LiFe3O4 in P-1
functional: r2SCAN+U
cell volume: 76.08 Å³
number of formula units Z: 1

antifluorite dilithium sulfide
functional: DFT-PBEsol
cell volume (12 atoms): 180.8 Å³

C12H8Br2O in Ccc2
functional: r2SCAN+rVV10
cell volume: 1084 Å³
number of atoms in the cell: 92
volume per atom: 11.78 Å³

hexagonal HfS₂ (hafnium(IV) sulfide) in P6₃/mmc, No. 194
functional: r2SCAN+rVV10
cell volume (Z = 2): 133.1 Å³

orthorhombic La1 Mg3 Mn2 O8 in Amm2, No. 38
functional: DFT-r2SCAN
cell volume (Z = 2): 315.6 Å³

La2AuAl7 in P-4m2
functional: DFT-r2SCAN
cell volume (Z = 1): 209.4 Å³

tetragonal Au8 Mg1 in I4/mmm, No. 139
functional: DFT-r2SCAN
cell volume: 313.7 Å³
number of formula units Z: 2

monoclinic Ba2 Cu3 Fe1 Ga10 in Cm, No. 8
functional: DFT-HSE06
cell volume: 601.7 Å³
number of atoms in the cell: 32

cubic Ga1 In1 Sc1 Y1 in F4̄3m, No. 216
functional: MACE-MPA-0 (machine-learned potential)
cell volume (16 atoms): 372.2 Å³

Ca2YPt9 in R-3m
functional: DFT-r2SCAN
cell volume (hexagonal axes): 658.8 Å³
number of atoms in the cell: 36
volume per atom: 18.30 Å³

monoclinic B1 F6 Rh1 in P2₁/m, No. 11
functional: DFT-r2SCAN
cell volume (16 atoms): 219.8 Å³

Heusler LiNi₂Sn
functional: DFT-PBEsol
cell volume (16 atoms): 207.4 Å³
volume per atom: 12.96 Å³

rhombohedral Au1 Sc1 Te2 in R3̄m, No. 166
functional: DFT-r2SCAN
cell volume (hexagonal axes): 393.1 Å³
number of formula units Z: 3

cubic Ga1 Mn2 Mo1 in Fm3̄m, No. 225
functional: MACE-MPA-0 (machine-learned potential)
cell volume: 210.8 Å³
number of formula units Z: 4
volume per atom: 13.18 Å³

monoclinic C₈H₁₇NO₂ in P2₁, No. 4
functional: r2SCAN+rVV10
cell volume (56 atoms): 416.1 Å³

tetragonal Au1 Na1 Se1 in P4/nmm, No. 129
functional: DFT (LDA)
cell volume (Z = 2): 131.5 Å³